Calculated properties

Compound, Space group, System, Method, Result
LaCuO3, "Pbcm, No. 57", -, r²SCAN, magnitude of C_Q(Cu) 51.5 MHz; Cu NQR frequency ν_NQR (highest line) 25.8 MHz
Ba2Sr4Sb3O2, "I4/mmm, No. 139", -, r2SCAN+rVV10, imaginary part of the dielectric constant due to interband transitions at 3 eV 5.7; imaginary part of the dielectric constant due to interband transitions at 5 eV 9.1
astatine iodide (AtI), "Cmcm, No. 63", -, r2SCAN shifted to the HSE06 gap+SOC, zero-frequency electronic refractive index 2.89; ε_∞ 8.33; index of refraction n for 589 nm light 4.90; Δn (long-wavelength limit) 1.617; birefringence at a wavelength of 589 nm 4.421; direct optical absorption onset E_onset at 1 μm⁻¹ 1.95 eV
Cs3RbPd2Te4, "C2, No. 5", under an applied pressure of 1 GPa, rev-vdW-DF2, volume per atom 36.8 Å3/atom
Li2Pt5Al, "Pbam, No. 55", -, r²SCAN, net magnetization 0.00 μB/atom
Na2NpSnO6, P21/c, -, HSE, theoretical band-gap energy 3.42 eV
Sr2Ir2In3Sn, "Cm, No. 8", -, r²SCAN, theoretical band-gap energy 0.00 eV
CoNpF6, "R-3m, No. 166", -, r2SCAN+U, E above hull 53 meV atom⁻¹; ρ_calc 4.59 g/cm3
SrCa7Mn6Cr2O23, "P1, No. 1", -, r2SCAN+U, Cr–O nearest-neighbor distance 1.70 Å; Mn–O nearest-neighbor distance 1.87 Å; Ca–O nearest-neighbor distance 2.28 Å; Sr–O nearest-neighbor distance 2.42 Å
Ni6AuZn2, "C2/m, No. 12", -, r²SCAN, ΔE_f -0.06 eV/atom
Sc2Pt2Ga3Al (010) surface, "Cm, No. 8", film 6.3 angstroms in thickness, GGA-PBEsol, work function Φ 4.40 eV
PtAu2Al6, "Immm, No. 71", -, r²SCAN, ΔE_f -0.66 eV/atom